First-principles data

trigonal Ga2ZnNiLi2 [P-3m1] by r2SCAN -> mass per unit volume 6.01 g/cm3, formation energy ΔE_cp relative to the most competing phases 66 meV per atom, cohesive energy (E_coh) 2.79 eV atom⁻¹, total density of states (TDOS) at E_F 0.26 per eV per atom
rhombohedral ScBeCH [R-3m] by PBEsol -> mass per unit volume 3.11 g/cm3, total density of states (TDOS) at E_F 0.11 per eV per atom
Ca5GaGe2 [I4/mcm] by r2SCAN -> mass per unit volume 3.07 g/cm3, formation energy ΔE_cp relative to the most competing phases 63 meV per atom, cohesive energy (E_coh) 3.24 eV atom⁻¹, total density of states (TDOS) at E_F 0.73 per eV per atom
orthorhombic FeRbTe2 [F222] by r2SCAN+rVV10 -> mass per unit volume 4.92 g/cm3, cohesive energy (E_coh) 3.29 eV atom⁻¹
tetragonal TbOBr [P4/nmm] by r2SCAN+rVV10 -> mass per unit volume 7.02 g/cm3, formation energy ΔE_cp relative to the most competing phases -125 meV per atom
monoclinic triuranium octaoxide [C2/m] by r2SCAN+U -> mass per unit volume 9.15 g/cm3, formation energy ΔE_cp relative to the most competing phases 94 meV per atom; vs experiment: U3O8 (orthorhombic, Amm2): density = 8.3 g/cm³ (293 K)
cubic Zr3CaAs4 [Pm-3m] by r2SCAN -> mass per unit volume 6.00 g/cm3, formation energy ΔE_cp relative to the most competing phases 74 meV per atom, cohesive energy (E_coh) 5.12 eV atom⁻¹, total density of states (TDOS) at E_F 0.38 per eV per atom
KCr3As3 [P21/m] by r2SCAN -> mass per unit volume 4.30 g/cm3, cohesive energy (E_coh) 3.13 eV atom⁻¹, total density of states (TDOS) at E_F 0.21 per eV per atom